Computed values

| Formula | Symmetry | Method | Result |
|---|---|---|---|
| BiZnO2F | P4mm | r²SCAN shifted to the HSE06 gap + spin-orbit coupling | refractive index at long wavelengths 2.03; electronic permittivity 4.10; refractive index at 589 nm 2.09; birefringence at long wavelengths 0.163; birefringence at 589 nm 0.183; onset of direct absorption at 1 per μm 3.59 eV |
| Ce$_{2}$MnO$_{2}$Te$_{2}$ | C2/m, no. 12 | r²SCAN shifted to the HSE06 gap | refractive index at long wavelengths 2.63; electronic permittivity 6.93; refractive index at 589 nm 2.96; birefringence at long wavelengths 0.203; birefringence at 589 nm 0.236; onset of direct absorption at 1 per μm 2.11 eV |
| KAt (potassium astatide) | Fm-3m, no. 225 | r²SCAN shifted to the HSE06 gap + spin-orbit coupling | refractive index at long wavelengths 1.85; electronic permittivity 3.41; refractive index at 589 nm 1.92; Abbe number 14; onset of direct absorption at 1 per μm 3.10 eV; calculated onset above band gap 0.02 eV |
| Rb2La2CeO6 | C2/m | r²SCAN shifted to the HSE06 gap | refractive index at long wavelengths 1.80; electronic permittivity 3.25; refractive index at 589 nm 1.84; birefringence at long wavelengths 0.137; birefringence at 589 nm 0.151; Abbe number 33 |
| MnHCO$_{3}$ | P2$_{1}$/c, no. 14 | r²SCAN+U+rVV10 shifted to the HSE06 gap | refractive index at long wavelengths 1.71; electronic permittivity 2.92; refractive index at 589 nm 1.74; birefringence at long wavelengths 0.172; birefringence at 589 nm 0.183; Abbe number 35 |
| KTlVCl4 | I4mm | r²SCAN+U+rVV10 shifted to the HSE06 gap | refractive index at long wavelengths 1.83; electronic permittivity 3.36; refractive index at 589 nm 1.87; birefringence at long wavelengths 0.014; birefringence at 589 nm 0.014; Abbe number 30 |
| NaPb$_{2}$BiCl$_{8}$ | P2/m, no. 10 | r²SCAN shifted to the HSE06 gap + spin-orbit coupling | refractive index at long wavelengths 2.04; electronic permittivity 4.15; refractive index at 589 nm 2.15; birefringence at long wavelengths 0.030; birefringence at 589 nm 0.032; Abbe number 11 |
| Na$_{5}$B$_{2}$P$_{3}$O$_{13}$ | P2$_{1}$, no. 4 | r²SCAN shifted to the HSE06 gap | refractive index at long wavelengths 1.53; electronic permittivity 2.33; refractive index at 589 nm 1.53; birefringence at long wavelengths 0.015; birefringence at 589 nm 0.015; Abbe number 86 |
| NdMoReO$_{8}$ | P2$_{1}$/c, no. 14 | r²SCAN shifted to the HSE06 gap | refractive index at long wavelengths 1.91; electronic permittivity 3.67; refractive index at 589 nm 1.96; birefringence at long wavelengths 0.020; birefringence at 589 nm 0.021; Abbe number 29 |
| Rb2AgLuCl6 | Fm-3m | r²SCAN+rVV10 shifted to the HSE06 gap | refractive index at long wavelengths 1.72; electronic permittivity 2.97; refractive index at 589 nm 1.75; Abbe number 42; onset of direct absorption at 1 per μm 5.72 eV; calculated onset above band gap 0.60 eV |
| NaCdScF6 | P42nm | r²SCAN shifted to the HSE06 gap | refractive index at long wavelengths 1.46; electronic permittivity 2.14; refractive index at 589 nm 1.47; birefringence at long wavelengths 0.026; birefringence at 589 nm 0.027; Abbe number 76 |
| Li$_{2}$Pb(OH)$_{6}$ | P2$_{1}$/c, no. 14 | r²SCAN shifted to the HSE06 gap | refractive index at long wavelengths 1.70; electronic permittivity 2.89; refractive index at 589 nm 1.73; birefringence at long wavelengths 0.044; birefringence at 589 nm 0.049; Abbe number 31 |
| Mg$_{2}$SnI$_{6}$ | C2/m, no. 12 | r²SCAN+rVV10 shifted to the HSE06 gap | refractive index at long wavelengths 2.27; electronic permittivity 5.17; refractive index at 589 nm 2.42; birefringence at long wavelengths 0.095; birefringence at 589 nm 0.118; Abbe number 10 |
| K$_{3}$CrPu$_{2}$S$_{6}$ | C2/m, no. 12 | r²SCAN shifted to the HSE06 gap | refractive index at long wavelengths 2.37; electronic permittivity 5.63; refractive index at 589 nm 2.80; birefringence at long wavelengths 0.391; birefringence at 589 nm 1.374; onset of direct absorption at 1 per μm 1.72 eV |
| C12H18Br2 | P21/c | r²SCAN+rVV10 shifted to the HSE06 gap | refractive index at long wavelengths 1.70; electronic permittivity 2.88; refractive index at 589 nm 1.72; birefringence at long wavelengths 0.120; birefringence at 589 nm 0.130; Abbe number 51 |
| Tl$_{2}$GaTiCl$_{6}$ | P-1, no. 2 | r²SCAN+U+rVV10 shifted to the HSE06 gap | refractive index at long wavelengths 2.06; electronic permittivity 4.23; refractive index at 589 nm 2.15; birefringence at long wavelengths 0.041; birefringence at 589 nm 0.049; onset of direct absorption at 1 per μm 2.73 eV |
| Cs$_{3}$(B$_{12}$H$_{12}$)Cl | R-3m, no. 166 | r²SCAN shifted to the HSE06 gap | refractive index at long wavelengths 1.75; electronic permittivity 3.05; refractive index at 589 nm 1.77; birefringence at long wavelengths 0.003; birefringence at 589 nm 0.003; Abbe number 44 |
| Ag$_{2}$CrS$_{2}$F | P-3m1, no. 164 | r²SCAN shifted to the HSE06 gap | refractive index at long wavelengths 2.94; electronic permittivity 8.64; refractive index at 589 nm 3.93; birefringence at long wavelengths 0.174; birefringence at 589 nm 0.901; onset of direct absorption at 1 per μm 2.05 eV |
| Pb$_{3}$Al$_{2}$F$_{12}$ | P2$_{1}$/c, no. 14 | r²SCAN shifted to the HSE06 gap + spin-orbit coupling | refractive index at long wavelengths 1.69; electronic permittivity 2.84; refractive index at 589 nm 1.71; birefringence at long wavelengths 0.013; birefringence at 589 nm 0.013; Abbe number 42 |
| CsNpVBr$_{6}$ | P312, no. 149 | r²SCAN+U+rVV10 shifted to the HSE06 gap | refractive index at long wavelengths 1.71; electronic permittivity 2.91; refractive index at 589 nm 1.73; birefringence at long wavelengths 0.037; birefringence at 589 nm 0.044; Abbe number 35 |
| tetragonal ThCs2Br5Cl | I4mm, no. 107 | r²SCAN+rVV10 shifted to the HSE06 gap | refractive index at long wavelengths 1.80; electronic permittivity 3.23; refractive index at 589 nm 1.83; birefringence at long wavelengths 0.013; birefringence at 589 nm 0.015; Abbe number 32 |
| Zr(HPO$_{3}$)$_{2}$ (zirconium phosphite) | P-3, no. 147 | r²SCAN+rVV10 shifted to the HSE06 gap | refractive index at long wavelengths 1.70; electronic permittivity 2.90; refractive index at 589 nm 1.72; birefringence at long wavelengths 0.066; birefringence at 589 nm 0.069; Abbe number 49 |
| TlAg$_{3}$TiSe$_{4}$ | P-43m, no. 215 | r²SCAN+rVV10 shifted to the HSE06 gap | refractive index at long wavelengths 2.56; electronic permittivity 6.57; refractive index at 589 nm 2.84; onset of direct absorption at 1 per μm 2.73 eV; calculated onset above band gap 0.56 eV; onset of direct absorption at 10 per μm 2.89 eV |
| Sb$_{2}$OF$_{8}$ | C2/m, no. 12 | r²SCAN+rVV10 shifted to the HSE06 gap | refractive index at long wavelengths 1.48; electronic permittivity 2.19; refractive index at 589 nm 1.50; birefringence at long wavelengths 0.020; birefringence at 589 nm 0.021; Abbe number 45 |